r2SCAN+rVV10 run on triclinic C₁₆H₁₂Cl₃NO₃ (space group P1̄) finished: energy above hull = 353 meV/atom, cohesive energy = 4.96 eV/atom, density = 1.54 g/cm³
r2SCAN+rVV10 run on cubic Cs₂PCl₆ (space group Fm3̄m) finished: energy above hull = 0.0 meV/atom, cohesive energy = 2.97 eV/atom, density = 3.30 g/cm³
r2SCAN+rVV10 run on monoclinic sodium scandium uranium selenide (Na₂Sc₂USe₆) (space group C2/m) finished: energy above hull = 22 meV/atom, cohesive energy = 4.73 eV/atom, density = 5.00 g/cm³, formation energy with spin-orbit coupling = -1.735 eV/atom
r2SCAN meta-GGA run on monoclinic cesium lithium mercury fluoride (CsLiHgF₄) (space group P2₁/m) finished: energy above hull = 60 meV/atom, cohesive energy = 3.31 eV/atom, density = 5.86 g/cm³, formation energy with spin-orbit coupling = -2.412 eV/atom
r2SCAN+rVV10 run on triclinic lithium silver gold bromide (LiAg₂AuBr₆) (space group P1) finished: energy above hull = 56 meV/atom, cohesive energy = 2.62 eV/atom, density = 5.61 g/cm³, formation energy with spin-orbit coupling = -0.551 eV/atom
r2SCAN+U run on orthorhombic Ba₂YCu₃O₆F (space group Pmmm) finished: energy above hull = 64 meV/atom, density = 6.23 g/cm³
r2SCAN meta-GGA run on cubic lithium gallium chromium selenide (LiGaCr₄Se₈) (space group F4̄3m) finished: energy above hull = 0.0 meV/atom, cohesive energy = 3.67 eV/atom, density = 5.15 g/cm³
r2SCAN+rVV10 run on monoclinic CsSbTe₂ (space group P2₁/c) finished: energy above hull = 0.0 meV/atom, cohesive energy = 2.79 eV/atom, density = 5.12 g/cm³, formation energy with spin-orbit coupling = -0.638 eV/atom
r2SCAN meta-GGA run on monoclinic potassium dysprosium thulium oxide (K₃Dy₂TmO₆) (space group C2/m) (remark: 4f levels left out) finished: energy above hull = 1 meV/atom, density = 6.21 g/cm³
r2SCAN+U run on CoMnSc2O6 (space group P21/c) finished: energy above hull = 33 meV/atom, density = 4.97 g/cm³
r2SCAN+rVV10 run on orthorhombic strontium vanadium sulfide (Sr₂VS₄) (space group Pnn2) finished: energy above hull = 92 meV/atom, cohesive energy = 4.80 eV/atom, density = 3.31 g/cm³
r2SCAN meta-GGA run on rhombohedral lithium holmium thulium sulfide (Li₄HoTm₃S₈) (space group R3̄m) finished: energy above hull = 0.0 meV/atom, density = 5.01 g/cm³
r2SCAN+rVV10 run on rhombohedral Pb₇SeBr₁₂ (space group R3̄) finished: energy above hull = 58 meV/atom, cohesive energy = 3.07 eV/atom, density = 5.65 g/cm³, formation energy with spin-orbit coupling = -0.863 eV/atom
r2SCAN+U+rVV10 run on KVCl5 (space group Imm2) finished: energy above hull = 96 meV/atom, density = 1.98 g/cm³
r2SCAN+rVV10 run on trigonal C₆H₁₈Cl₂N₁₈O₄Zn (space group P3) finished: energy above hull = 434 meV/atom, cohesive energy = 3.96 eV/atom, density = 2.01 g/cm³
r2SCAN+rVV10 run on triclinic C₁₆H₁₃N₃O₄S₂ (space group P1̄) finished: energy above hull = 284 meV/atom, cohesive energy = 5.03 eV/atom, density = 1.63 g/cm³
r2SCAN+rVV10 run on orthorhombic rubidium nickel sulfide (Rb₂NiS₂) (space group Immm) finished: energy above hull = 3 meV/atom, cohesive energy = 3.56 eV/atom, density = 4.01 g/cm³
r2SCAN meta-GGA run on rhombohedral K₇CaLu₂B₁₅O₃₀ (space group R32) finished: energy above hull = 0.0 meV/atom, cohesive energy = 6.28 eV/atom, density = 2.91 g/cm³
r2SCAN meta-GGA run on scheelite-type sodium lanthanum tungstate (space group I4̄) finished: energy above hull = 0.0 meV/atom, cohesive energy = 6.39 eV/atom, density = 6.57 g/cm³, formation energy with spin-orbit coupling = -2.741 eV/atom
r2SCAN meta-GGA run on BaBi15Ti12O48 (space group P1) finished: energy above hull = 11 meV/atom, cohesive energy = 5.34 eV/atom, density = 7.76 g/cm³, formation energy with spin-orbit coupling = -2.230 eV/atom
r2SCAN meta-GGA run on monoclinic Ag₂Se₂O₇ (space group C2/m) finished: energy above hull = 57 meV/atom, cohesive energy = 3.27 eV/atom, density = 4.84 g/cm³
r2SCAN+rVV10 run on Tl3AgZr2Se6 (space group C2/m) finished: energy above hull = 24 meV/atom, cohesive energy = 4.18 eV/atom, density = 7.32 g/cm³, formation energy with spin-orbit coupling = -0.950 eV/atom
r2SCAN+rVV10 run on rhombohedral Na₂AgSbI₆ (space group R3) finished: energy above hull = 32 meV/atom, cohesive energy = 2.45 eV/atom, density = 4.76 g/cm³, formation energy with spin-orbit coupling = -0.742 eV/atom
r2SCAN meta-GGA run on monoclinic zinc germanium nitride (ZnGeN₂) (space group P2₁/c) finished: energy above hull = 81 meV/atom, cohesive energy = 3.99 eV/atom, density = 5.77 g/cm³